Pt6Cu5Si in Immm by DFT (r2SCAN) → average QTAIM atomic volume of Pt 17.1 Å³, average QTAIM atomic volume of Cu 10.1 Å³, average QTAIM atomic volume of Si 8.1 Å³
PrRh3B2 in P6/mmm by DFT (r2SCAN) → average QTAIM atomic volume of Pr 17.6 Å³, average QTAIM atomic volume of Rh 15.8 Å³, average QTAIM atomic volume of B 8.1 Å³
trinickel phosphide in P4_2/n by DFT (r2SCAN) → average QTAIM atomic volume of Ni 10.2 Å³, average QTAIM atomic volume of P 12.0 Å³
RuPdAl2 in Fm-3m by DFT (r2SCAN) → average QTAIM atomic volume of Ru 22.8 Å³, average QTAIM atomic volume of Pd 20.5 Å³, average QTAIM atomic volume of Al 5.4 Å³
Cs6BaBr8 in R-3 by r2SCAN+rVV10 → average QTAIM atomic volume of Cs 38.8 Å³, average QTAIM atomic volume of Ba 27.6 Å³, average QTAIM atomic volume of Br 45.0 Å³
YCrTaO6 in P-31c by r2SCAN+U → average QTAIM atomic volume of Y 12.7 Å³, average QTAIM atomic volume of Cr 6.7 Å³, average QTAIM atomic volume of Ta 8.9 Å³, average QTAIM atomic volume of O 13.5 Å³
C2H4K2N2O5 in P2_1/c by r2SCAN+rVV10 → average QTAIM atomic volume of K 19.0 Å³, average QTAIM atomic volume of C 6.4 Å³, average QTAIM atomic volume of O 16.9 Å³, average QTAIM atomic volume of N 9.8 Å³, average QTAIM atomic volume of H 3.9 Å³
Sc5GeSb2 in Pnma by DFT (r2SCAN) → average QTAIM atomic volume of Sc 13.9 Å³, average QTAIM atomic volume of Ge 33.7 Å³, average QTAIM atomic volume of Sb 37.6 Å³
LaY2Ir2PtZn3 in Amm2 by DFT (r2SCAN) → average QTAIM atomic volume of La 20.2 Å³, average QTAIM atomic volume of Y 14.9 Å³, average QTAIM atomic volume of Ir 27.4 Å³, average QTAIM atomic volume of Pt 25.2 Å³, average QTAIM atomic volume of Zn 15.8 Å³
TbCoGe in Pnma by DFT (r2SCAN) → average QTAIM atomic volume of Tb 16.8 Å³, average QTAIM atomic volume of Co 15.6 Å³, average QTAIM atomic volume of Ge 21.0 Å³
La2LuSbO7 in Imma by DFT (r2SCAN) → average QTAIM atomic volume of La 18.3 Å³, average QTAIM atomic volume of Lu 12.0 Å³, average QTAIM atomic volume of Sb 9.2 Å³, average QTAIM atomic volume of O 14.3 Å³
Pd8InGe2 in Immm by DFT (r2SCAN) → average QTAIM atomic volume of Pd 16.3 Å³, average QTAIM atomic volume of In 14.4 Å³, average QTAIM atomic volume of Ge 13.1 Å³
Sr2Pt3Zn4In in P-4m2 by DFT (r2SCAN) → average QTAIM atomic volume of Sr 18.3 Å³, average QTAIM atomic volume of Pt 27.4 Å³, average QTAIM atomic volume of Zn 15.6 Å³, average QTAIM atomic volume of In 21.7 Å³
C16H12N2O5 in P-1 by r2SCAN+rVV10 → average QTAIM atomic volume of C 9.4 Å³, average QTAIM atomic volume of H 5.6 Å³, average QTAIM atomic volume of O 16.7 Å³, average QTAIM atomic volume of N 10.9 Å³
Ta3W2 in I4/mmm by DFT (r2SCAN) → average QTAIM atomic volume of Ta 15.7 Å³, average QTAIM atomic volume of W 19.1 Å³
YMgCu2 in Fm-3m by DFT (r2SCAN) → average QTAIM atomic volume of Y 15.6 Å³, average QTAIM atomic volume of Mg 6.7 Å³, average QTAIM atomic volume of Cu 25.1 Å³
K2TiAt6 in Fm-3m by r2SCAN+rVV10 → average QTAIM atomic volume of K 25.8 Å³, average QTAIM atomic volume of Ti 11.3 Å³, average QTAIM atomic volume of At 53.2 Å³
YTa3O9 in Pnma by DFT (r2SCAN) → average QTAIM atomic volume of Y 12.3 Å³, average QTAIM atomic volume of Ta 8.9 Å³, average QTAIM atomic volume of O 12.5 Å³
KTlZnI4 in P21/m by r2SCAN+rVV10 → average QTAIM atomic volume of K 22.8 Å³, average QTAIM atomic volume of Tl 33.4 Å³, average QTAIM atomic volume of Zn 15.2 Å³, average QTAIM atomic volume of I 50.7 Å³
Y2Zn3Al in Imm2 by DFT (r2SCAN) → average QTAIM atomic volume of Y 17.4 Å³, average QTAIM atomic volume of Zn 24.2 Å³, average QTAIM atomic volume of Al 18.4 Å³
Ba2AlAmO5 in P2_1 by DFT (r2SCAN) → average QTAIM atomic volume of Ba 24.1 Å³, average QTAIM atomic volume of Al 3.6 Å³, average QTAIM atomic volume of Am 17.6 Å³, average QTAIM atomic volume of O 15.9 Å³
YSc4Ni5 in P4/mmm by DFT (r2SCAN) → average QTAIM atomic volume of Y 15.5 Å³, average QTAIM atomic volume of Sc 10.9 Å³, average QTAIM atomic volume of Ni 20.7 Å³
Ag6Zn6Bi in Immm by DFT (r2SCAN) → average QTAIM atomic volume of Ag 18.3 Å³, average QTAIM atomic volume of Zn 13.8 Å³, average QTAIM atomic volume of Bi 25.8 Å³
ScPd5Cu2 in Pbam by DFT (r2SCAN) → average QTAIM atomic volume of Sc 9.5 Å³, average QTAIM atomic volume of Pd 16.6 Å³, average QTAIM atomic volume of Cu 12.1 Å³